Within LDA, Cr2MoVN4 (P3m1) is found to have a cell volume V (Z = 1) of 67.24 Å³ and a volume per atom of 8.406 Å³.
Ag₂AlInTe₄ (I4̄) was studied in LDA, where its cell volume V equals 488.9 Å³ and its number of formula units Z equals 2.
Within r2SCAN, V₄CrIr₅ (P4/mmm) is found to have a cell volume V of 134.8 Å³ and a number of atoms in the cell of 10.
Within PET-OMat-S (machine-learned potential), TiW2 (C2/m) is found to have a cell volume V of 193.8 Å³ and a number of atoms in the cell of 12.
Sn3Si3C4Ge2 (Cm) was studied in PBEsol, where its cell volume V equals 385.7 Å³ and its number of formula units Z equals 2.
Within r2SCAN, ZrSeTe (I2₁2₁2₁) is found to have a cell volume V of 456.3 Å³ and a number of atoms in the cell of 12.
CdCl₂ (R3̄m) was studied in r2SCAN-L, where its cell volume V (hexagonal axes) equals 231.8 Å³, its number of formula units Z equals 3 and its volume per atom equals 25.75 Å³.
Within MACE-MPA-0 (machine-learned potential), YAuGa (P63/mmc) is found to have a cell volume V of 127.1 Å³, a number of formula units Z of 2 and a volume per atom of 21.18 Å³.
InCuBi₂O₂S₂ (P4̄m2) was studied in LDA, where its cell volume V (8 atoms) equals 143.6 Å³ and its volume per atom equals 17.95 Å³.
Within r2SCAN+SOC, Hf₅Mo (Cmmm) is found to have a cell volume V of 252.5 Å³ and a number of atoms in the cell of 12.
Within PET-OMat-S (machine-learned potential), Ge4SiC3 (Pmm2) is found to have a cell volume V of 116.9 Å³ and a number of atoms in the cell of 8.
Within r2SCAN, ZrMnP (Pnma) is found to have a cell volume V (Z = 4) of 177.7 Å³ and a volume per atom of 14.81 Å³.
Cd2Sn2AsSb3 (C2) was studied in HISS, where its cell volume V equals 518.9 Å³ and its number of formula units Z equals 2.
Within SCAN, LiCo2Si (Fm-3m) is found to have a cell volume V of 156.4 Å³ and a number of formula units Z of 4.
Pd2As (P-62m) was studied in r2SCAN, where its cell volume V equals 140.7 Å³ and its number of atoms in the cell equals 9.
Cu₂GaFeO₄ (P6̄m2) was studied in PBEsol (remark: doubtful), where its cell volume V (16 atoms) equals 164.8 Å³.
Within r2SCAN, In₂Al₃GaP₄Sb₂ (Cm) is found to have a cell volume V (24 atoms) of 597.7 Å³.
Within r2SCAN, La₂Ru₂In (Immm) is found to have a cell volume V (10 atoms) of 236.8 Å³.
SrZrN₂ (R3̄m) was studied in PBE, where its cell volume V (hexagonal axes) equals 176.3 Å³ and its number of atoms in the cell equals 12.
Within r2SCAN, Rb₂AsCl₅ (I4mm) is found to have a cell volume V (Z = 2) of 501.7 Å³.
Within rVV10, In₂Ga₂S₃Se (R3m) is found to have a cell volume V (hexagonal axes) of 617.8 Å³ and a number of formula units Z of 3.
CaC6 (Pm-3m) was studied in PBEsol, where its cell volume V (7 atoms) equals 60.09 Å³ and its volume per atom equals 8.585 Å³.
KNaPdS₂ (Cmc2₁) was studied in PBEsol, where its cell volume V equals 437.8 Å³ and its number of formula units Z equals 4.
C12H16GaNO5W (P-1) was studied in r2SCAN+rVV10, where its cell volume V (72 atoms) equals 746.6 Å³.
Pb₆H₁₈F₂N₂Pd (C2/m) was studied in rVV10, where its cell volume V (58 atoms) equals 882.0 Å³ and its volume per atom equals 15.21 Å³.
Within r2SCAN+rVV10, ScSeS (Pnma) is found to have a cell volume V of 291.0 Å³ and a number of atoms in the cell of 12.
Within PBEsol, Sc2PBr (P4/mmm) is found to have a cell volume V (Z = 1) of 72.12 Å³.
Sc₃Pt₄Si₄ (Immm) was studied in r2SCAN, where its cell volume V (22 atoms) equals 370.7 Å³.
MnAl (Cmcm) was studied in LDA, where its cell volume V equals 100.9 Å³ and its number of formula units Z equals 4.
Within PBE, CoPd (Pm3̄m) is found to have a cell volume V of 27.08 Å³, a number of formula units Z of 1 and a volume per atom of 13.54 Å³.
Within PBE, Li₄AuInSn₂ (R3̄m) is found to have a cell volume V (hexagonal axes, 24 atoms) of 440.3 Å³ and a volume per atom of 18.34 Å³.
Within PBE, AgMnF4 (I41md) is found to have a cell volume V (24 atoms) of 368.2 Å³.